Calculations on Zr2Hf2CN [Cmmm] with PET-OMAD-S (machine-learned potential) yield a volume of 15.8 Å^3/atom.

With r2SCAN+SOC, we obtain for holes in BaTi2O5 [C2/m] a thermoelectric power at 900 K and a carrier density of 1e+18 cm⁻³ of 751 μV K⁻¹, a thermoelectric power at 900 K and a carrier density of 1e+19 cm⁻³ of 553 μV K⁻¹, a thermoelectric power at 900 K and a carrier density of 1e+20 cm⁻³ of 354 μV K⁻¹ and a thermoelectric power at 900 K and a carrier density of 1e+21 cm⁻³ of 158 μV K⁻¹.

With r2SCAN+rVV10 and r2SCAN, we obtain for Ba2Ca2SbAsO [I4mm] a longitudinal e_max of 0.33 C/m2, a longitudinal d_max of 5.2 pC/N, a largest shear piezoelectric modulus d of 5.7 pC/N, a magnitude of the hydrostatic piezoelectric coefficient dh of 0.7 pC/N, a max. longitudinal piezo voltage constant g of 29.9 mV m/N and a highest thickness coupling coefficient k_t² of 0.8 %.

Calculations on holes in RbBO2 [R-3c] with HSE06+SOC (remark: The holes are so heavy that they may hop rather than move in bands, which the calculation assumes) yield a thermoelectric power at 300 K and a carrier density of 1e+18 cm⁻³ of 735 μV K⁻¹, a thermoelectric power at 300 K and a carrier density of 1e+19 cm⁻³ of 537 μV K⁻¹, a thermoelectric power at 300 K and a carrier density of 1e+20 cm⁻³ of 341 μV K⁻¹ and a thermoelectric power at 300 K and a carrier density of 1e+21 cm⁻³ of 161 μV K⁻¹.

Calculations on the (11-20) surface of PdCo2NiGe2 [P3m1] (8.0 Å film) with DFT-HSE06 yield a magnetic moment of 0.59 Bohr magnetons per atom.

With r2SCAN+U, we obtain for Co2CuF6 [P42/mnm] (remark: has imaginary modes; without LO-TO splitting) a top zone-centre optical mode of 524 cm⁻¹.

With SevenNet-0 (machine-learned potential), we obtain for ZnNa2GeS3Te [Cm] a G_VRH of 9.79 GPa, a Young's modulus (Voigt–Reuss–Hill average) of 26.43 GPa, a Poisson's ratio (Voigt–Reuss–Hill average) of 0.350, a polycrystalline longitudinal sound velocity of 3.530 km/s, a transverse wave speed cT in a polycrystalline solid of 1.695 km/s and a Debye temperature ΘD from the average sound velocity of 194.4 K.

Calculations on InZr2Sc3 [Pmc21] with DFT-r2SCAN yield an average Bader charge of Sc of 1.12 e, an average Bader charge of Zr of -0.76 e and an average Bader charge of In of -1.83 e.